Simulation summary

DFT-LDA run on LaCu2 [P6/mmm] finished: unit cell volume = 57.59 Å³, number of formula units Z = 1
DFT (PBEsol) run on FeCuSbAsO6 [R3] finished: unit cell volume (hexagonal axes) = 350.6 Å³, number of atoms in the cell = 30, volume per atom = 11.69 Å³
rVV10 run on C4H8N10O8 [P-1] finished: unit cell volume (30 atoms) = 289.6 Å³
r²SCAN+D3(BJ) run on ordered Si0.75Ge0.25Cl2 [Pm] finished: unit cell volume (12 atoms) = 335.7 Å³, volume per atom = 27.97 Å³